Simulation summary

r²SCAN+SOC predicts that lead substituting for tantalum (PbTa) (next to 5 As, 3 P and 3 Ta) in MoTa<sub>3</sub>As<sub>4</sub>P<sub>4</sub> in Cm, monoclinic (on 1 of 9 sublattice sites) has a density of states within about 0.4 eV of the Fermi level of 0.334 states/eV per atom.
v2-sregTM predicts that ScGeTe4 in Cmc21 (at 1.5 GPa) has a density of states within about 0.4 eV of the Fermi level of 0.403 states/eV per atom.
r²SCAN gives Zn<sub>4</sub>MoTi<sub>5</sub> in P4/mmm, tetragonal a density of states within about 0.4 eV of the Fermi level of 0.770 states/eV per atom.
LDA predicts that Al<sub>2</sub>In<sub>4</sub>N<sub>3</sub>As<sub>3</sub> in P3m1, trigonal has a density of states within about 0.4 eV of the Fermi level of 0.124 states/eV per atom.